Computed values

When tetragonal Fe1 Rh2 Ti3 in P4/mmm is calculated with r2SCAN, the volume of the conventional unit cell is 84.32 Å³ and the number of atoms in the cell is 6.
We ran PET-OMAD-S (machine-learned potential) on rhombohedral P2 Sc1 Y1 in R-3m and found that its volume of the conventional unit cell (hexagonal axes) is 240.1 Å³ and its number of formula units Z is 3.
We ran MACE-MPA-0 (machine-learned potential) on tetragonal Pb2 S3 Sn1 in I4/mmm and found that its volume of the conventional unit cell (12 atoms) is 318.0 Å³.
We ran r2SCAN+U+rVV10 on triclinic Ag2 Cl6 Mn1 Rb1 in P-1 and found that its volume of the conventional unit cell (10 atoms) is 286.1 Å³.
We ran r2SCAN+rVV10 on C14H17NO3 in Cc and found that its volume of the conventional unit cell is 1232 Å³ and its number of formula units Z is 4.
When TiFe3O6 in R3 is calculated with PBE, the volume of the conventional unit cell (hexagonal axes, 30 atoms) is 311.2 Å³.
We ran r2SCAN+rVV10 on Na2CdS2 in P21/c and found that its volume of the conventional unit cell (20 atoms) is 459.4 Å³.
We ran PBEsol on monoclinic Cu2 Mg1 Zn6 in C2/m and found that its volume of the conventional unit cell is 247.1 Å³ and its number of formula units Z is 2.
When MgScSi2Te6 in R3 is calculated with r2SCAN+rVV10, the volume of the conventional unit cell (hexagonal axes, Z = 3) is 886.2 Å³.
We ran r2SCAN on Nb6C2N in P312 and found that its volume of the conventional unit cell (Z = 1) is 124.6 Å³ and its volume per atom is 13.84 Å³.
When ilmenite-type TiSnO3 in R-3 is calculated with r2SCAN+rVV10, the volume of the conventional unit cell (hexagonal axes) is 455.7 Å³ and the number of atoms in the cell is 30.
When hexagonal Co1 Ta1 in P-6m2 is calculated with PBEsol, the volume of the conventional unit cell is 28.17 Å³ and the number of formula units Z is 1.
We ran r2SCAN on Zr2TeO6 in P21/c and found that its volume of the conventional unit cell is 441.4 Å³, its number of atoms in the cell is 36 and its volume per atom is 12.26 Å³.
We ran EAM (force field) on CuPt-type PtAg and found that its volume of the conventional unit cell (hexagonal axes, Z = 3) is 91.86 Å³.
When MgMoTeO6 in P21212 is calculated with r2SCAN+rVV10, the volume of the conventional unit cell (18 atoms) is 232.6 Å³ and the volume per atom is 12.92 Å³.
We ran r2SCAN on orthorhombic As3 Cu2 Sr1 Ta1 in Pnma and found that its volume of the conventional unit cell (Z = 4) is 627.5 Å³ and its volume per atom is 22.41 Å³.
When tetragonal Fe1 Os3 Si4 Y2 in P-4m2 is calculated with r2SCAN, the volume of the conventional unit cell is 163.7 Å³, the number of atoms in the cell is 10 and the volume per atom is 16.37 Å³.
We ran r2SCAN on tetragonal Hf4 N4 Nb1 in I4/m and found that its volume of the conventional unit cell (18 atoms) is 226.2 Å³.
We ran r2SCAN on orthorhombic F3 Rb1 Sn1 in Pnma and found that its volume of the conventional unit cell is 402.4 Å³ and its number of atoms in the cell is 20.
When monoclinic C<sub>16</sub>H<sub>12</sub>CoN<sub>2</sub>O<sub>6</sub> in P2<sub>1</sub>/c is calculated with r2SCAN+rVV10, the volume of the conventional unit cell (Z = 2) is 723.0 Å³.
We ran r2SCAN on orthorhombic In3 N5 Sc2 in Imm2 and found that its volume of the conventional unit cell is 302.2 Å³ and its number of formula units Z is 2.
When YC6 in R-3m is calculated with HSEsol, the volume of the conventional unit cell (hexagonal axes, Z = 3) is 208.6 Å³ and the volume per atom is 9.934 Å³.
We ran r2SCAN+SOC on hexagonal Ge1 Si2 Ta3 Zr3 in P-62m and found that its volume of the conventional unit cell is 163.0 Å³ and its number of atoms in the cell is 9.
We ran PBEsol on monoclinic C1 Ge1 O2 Pt2 in Pc and found that its volume of the conventional unit cell (Z = 2) is 150.9 Å³ and its volume per atom is 12.58 Å³.